Calculated properties

1. KInO2 (P-3m1): SevenNet-0 (machine-learned potential) unit cell volume (Z = 1) 60.71 Å³